* Au2 Br5 I3 Tl2 in P1, +3% (001) biaxial strain: r2SCAN+rVV10 lowest optical phonon at the zone centre (negative if imaginary) 22.54 cm⁻¹
* LaTi2Ge4 in I4/mmm: PET-OMat-S (machine-learned potential) lowest optical phonon at the zone centre (negative if imaginary) 55.69 cm⁻¹
* barium aluminum tantalate (Ba2AlTaO6) in Fm-3m: r2SCAN lowest optical phonon at the zone centre (negative if imaginary) 140.6 cm⁻¹
* Ag2 Au1 in C2/m, (001)-plane biaxial strain: -2.25%, cell clamped out of plane: CHGNet 0.3.0 (machine-learned potential) lowest optical phonon at the zone centre (negative if imaginary) 48.17 cm⁻¹
* Ba1 O4 Sn1 Sr1 in Cmcm: SevenNet-0 (machine-learned potential) lowest optical phonon at the zone centre (negative if imaginary) -76.14 cm⁻¹
* base-centered orthorhombic (BCO) NiTi, (001)-plane biaxial strain: -1.5%, cell clamped out of plane: PBEsol lowest optical phonon at the zone centre (negative if imaginary) 158.9 cm⁻¹
* Au1 Ga2 La1 in R-3m, +3% (0001) biaxial strain: r2SCAN lowest optical phonon at the zone centre (negative if imaginary) 69.11 cm⁻¹
* S3 Sn2 Te1 in P-3m1, -0.5% (0001) biaxial strain: r2SCAN+D3(BJ) lowest optical phonon at the zone centre (negative if imaginary) 65.11 cm⁻¹